rhombohedral bismuth(III) telluride (space group R-3m, rhombohedral) by r2SCAN+rVV10 → magnetic moment 0.00 μB per formula unit
O5TeZn2 (space group Cmcm, orthorhombic) by r2SCAN → magnetic moment 0.00 μB per formula unit
VRhP (vanadium rhodium phosphide) (space group Pnma, orthorhombic) by r2SCAN → magnetic moment 0.00 μB per formula unit
Ti-Co-Ga compound Ti2Co3Ga (space group P-3m1, trigonal) by MS-PBEl → magnetic moment 2.00 μB per formula unit
Co2TcO4 (cobalt technetium oxide) (space group Imma, orthorhombic) by r2SCAN+U → magnetic moment 3.00 μB per formula unit
TiFe8Ru2Si9 (titanium iron ruthenium silicide) (space group R-3m, rhombohedral) by PBEsol → magnetic moment 0.00 μB per formula unit
Bi2FeAlO6 (space group P4/mmm) by PBEsol+SOC (remark: another spin order may be lower) → magnetic moment 1.50 μB per formula unit
Tl2MnCoBr6 (thallium manganese cobalt bromide) (space group P-3m1, trigonal) by PBE (remark: another spin order may be lower) → magnetic moment 7.80 μB per formula unit